DFT results

At the r2SCAN and r2SCAN+rVV10 level, KLi2(OH)3 (No. 11) shows an electronic dielectric constant of 2.41, a lattice contribution to the static dielectric constant of 5.25, an index of refraction of 1.55, a birefringence Δn of 0.028, a R (below E_g) of 0.047 and an electronic dipole polarizability of 6.32 Å³ per formula unit.
According to r2SCAN and r2SCAN+rVV10, BaSrZrS4 (No. 107) (remark: has imaginary modes) has an electronic dielectric constant of 6.47, an index of refraction of 2.54, a birefringence Δn of 0.132, a R (below E_g) of 0.190, an electronic dipole polarizability of 29.0 Å³ per formula unit and a highest polar longitudinal optical phonon frequency of 455 cm⁻¹.
At the DFT-r2SCAN level, CaMg5S6 (No. 12) shows an electronic dielectric constant of 4.89, a lattice contribution to the static dielectric constant of 10.4, an index of refraction of 2.21, a birefringence Δn of 0.001, a R (below E_g) of 0.142 and an electronic dipole polarizability of 30.0 Å³ per formula unit.
According to DFT-HSE06, Ho2SiO4S (No. 57) has an electronic dielectric constant of 4.14, an index of refraction of 2.03, a birefringence Δn of 0.033, a R (below E_g) of 0.116 and an electronic dipole polarizability of 13.4 Å³ per formula unit.
As measured, La2CuO4 (Cmce) has an electronic permittivity of 5. At the PBEsol+U level, T-La2CuO4 (No. 139) shows an electronic dielectric constant of 6.24, an index of refraction of 2.50, a birefringence Δn of 0.176, a R (below E_g) of 0.183, an electronic dipole polarizability of 14.1 Å³ per formula unit and a highest polar longitudinal optical phonon frequency of 732 cm⁻¹.
According to DFT-r2SCAN, ZnRhF5 (C2/c) has an electronic dielectric constant of 3.21, a lattice contribution to the static dielectric constant of 5.25, an index of refraction of 1.79, a birefringence Δn of 0.104, a R (below E_g) of 0.081 and an electronic dipole polarizability of 8.91 Å³ per formula unit.
At the DFT-HSE06 level, K3Ge(OH)S3·H2O (P-1) shows an electronic dielectric constant of 3.01, an index of refraction of 1.73, a birefringence Δn of 0.112, a R (below E_g) of 0.072 and an electronic dipole polarizability of 22.2 Å³ per formula unit.
According to r2SCAN+U and HSE06, BaMnO(BO3) (Pnma) has an electronic dielectric constant of 3.70, a lattice contribution to the static dielectric constant of 9.18, an index of refraction of 1.92, a birefringence Δn of 0.171, a R (below E_g) of 0.100 and an electronic dipole polarizability of 10.1 Å³ per formula unit.